[r2SCAN meta-GGA] tetragonal ordered Mg0.5Zn0.5Lu [P4/mmm, no. 123], on the lattice of MgLa2Zn: wavenumber of the lowest-lying optical phonon at the Brillouin zone centre (negative if imaginary) = 56.61 cm-1, ρab (phonon-limited, 300 K) = 31.71 uOhm cm, phonon-limited resistivity along the c axis at 300 K = 32.96 uOhm cm, total EPC strength λ = 0.479, 300 K electron mean free path = 5.181 nm
[r2SCAN meta-GGA] tetragonal Pb3Sn2SeTe4 [I4mm, no. 107], at 6 GPa: wavenumber of the lowest-lying optical phonon at the Brillouin zone centre (negative if imaginary) = 19.41 cm-1
[PBEsol+D3(BJ)] N [C2/c], at 2 GPa: wavenumber of the lowest-lying optical phonon at the Brillouin zone centre (negative if imaginary) = 79.61 cm-1
[PET-OMat-S (machine-learned potential)] tetragonal strontium beryllium phosphide (SrBe2P2) [I4/mmm, no. 139]: wavenumber of the lowest-lying optical phonon at the Brillouin zone centre (negative if imaginary) = 95.72 cm-1